First-principles data

rhombohedral KLi6TaO6 [R-3m] by r2SCAN -> vibrational entropy (50 K) 11 J/(mol K), vibrational entropy (100 K) 43 J/(mol K), vibrational entropy (200 K) 130 J/(mol K), vibrational entropy (298 K) 218 J/(mol K), vibrational entropy (600 K) 421 J/(mol K), vibrational entropy (1000 K) 589 J/(mol K)
orthorhombic Y2Se2Te [Immm] by r2SCAN -> lowest optical phonon at the zone centre (negative if imaginary) 41.78 cm⁻¹, mean linear thermal expansion coefficient at 300 K 8.123 10⁻⁶/K, mean Grüneisen parameter at 300 K 0.797, heat capacity at constant pressure at 300 K 121.00 J/(mol K), entropy at 298.15 K 203.70 J/(mol K)
hexagonal La3MnFeS7 [P6_3] by r2SCAN -> vibrational entropy (50 K) 41 J/(mol K), vibrational entropy (100 K) 128 J/(mol K), vibrational entropy (200 K) 281 J/(mol K), vibrational entropy (298 K) 388 J/(mol K), vibrational entropy (600 K) 588 J/(mol K), vibrational entropy (1000 K) 739 J/(mol K)
amorphous C75B25 at 3.028 g/cm³ by r²SCAN+rVV10 (remark: a learned potential made the glass; the glass is under strong stress) -> vibrational entropy at 300 K 0.558 k_B per atom, zero-point energy 157 meV/atom
trigonal CoCu2 [P-3m1] by PBEsol+DMFT -> electronic heat capacity coefficient γ 25.401 mJ/(mol K²)
Ag3Au12In [P-6m2] by r2SCAN -> energy above hull 6 meV/atom, cohesive energy 3.33 eV/atom, states at Fermi level 0.30 per eV per atom, unenhanced Sommerfeld coefficient 11.4 mJ/(mol K²), density 16.45 g/cm³, formation energy with spin-orbit coupling -0.072 eV/atom
monoclinic Tl4OTe [P2_1/m] by r²SCAN+rVV10 -> energy above hull 69 meV/atom, cohesive energy 2.92 eV/atom, states at Fermi level 0.018 per eV per atom, unenhanced Sommerfeld coefficient 0.24 mJ/(mol K²), density 8.81 g/cm³, formation energy with spin-orbit coupling -0.395 eV/atom
Si(SeO3)2 [P21/c] by r2SCAN -> vibrational entropy (50 K) 9.0 J/(mol K), vibrational entropy (100 K) 32.4 J/(mol K), vibrational entropy (200 K) 88.2 J/(mol K), vibrational entropy (298 K) 141.3 J/(mol K), vibrational entropy (600 K) 266.4 J/(mol K), vibrational entropy (1000 K) 372.6 J/(mol K)